Calculated properties

Formula, Symmetry, Theory, Remark, Magnetic moment [μB/formula unit]
PdCu2, "P-3m1, No. 164", GGA-PBE, -, 0.00
La2Mn2GeO9, "C2/m, No. 12", PBE+U, another spin order may be lower, 6.01
RuNi3Cu2, P3m1, BLYP, another spin order may be lower, 1.41
Sc6RhAl3, "P21/m, No. 11", r²SCAN, -, 0.00
CuSnSbS4, "P4122, No. 91", r²SCAN+rVV10, -, 0.00
LiIrSn4, I4/mcm, r²SCAN, -, 0.00
KCu3O4, P4/mmm, r²SCAN+U+rVV10, -, 0.00
Mg3Cd5B4, "P-6m2, No. 187", r²SCAN, -, 0.00
PbPdF6, "R-3, No. 148", r²SCAN, -, 0.00
RbFeO6I, P312, SCAN, -, 2.00
PbCo2SbO6, R3, r²SCAN+U, -, 0.00
CrGaV2O8, "C2/m, No. 12", PBEsol+SOC, another spin order may be lower, 3.0
PbSnO4, "P21212, No. 18", r²SCAN+rVV10, -, 0.00
Cu2ZnTi2Ta2O12, "Pnnn, No. 48", r²SCAN+U, -, 0.00
RbHgCd2Te3, P42/mnm, r²SCAN, -, 0.00
LaBi8Fe7(BO3)16, R-3, r²SCAN+U, -, 5.00
Ta5W4Mn, "P4/mmm, No. 123", r²SCAN, -, 0.00
Ni2SbTe2, "P63mc, No. 186", r²SCAN, -, 0.00
La2SmSi2, "P4/mbm, No. 127", r²SCAN+rVV10, 4f moments left out; the magnetic order is undecided, 0.73
Li2Fe3ScTe6, "P-31m, No. 162", r²SCAN, -, 0.08
In3GaAl8Sb12, "P1, No. 1", HSEsol, -, 0.00
ScMg2Si2, "P4/mbm, No. 127", r²SCAN, -, 0.00
Zn4TeS3, "I-42m, No. 121", r²SCAN, -, 0.00
Sr5Ag2, "C2/c, No. 15", r²SCAN, -, 0.23
HfSnVS6, P312, r²SCAN+rVV10, another spin order may be lower, 1.00
Fe2Zn2OS3, "C222, No. 21", GGA-PBEsol, -, 0.00
KInB2N2, "P63/mmc, No. 194", r²SCAN, -, 0.00
U2RuC2, I4/mmm, r²SCAN, -, 0.00
Ag2GeO3, P-1, r²SCAN, -, 0.00
BiPtO4, "C2/c, No. 15", r²SCAN+rVV10, -, 0.00
Fe2CoNi, "P4/mmm, No. 123", GGA-PBE, -, 7.92
Mg5TeS4, I4/mmm, r²SCAN, -, 0.00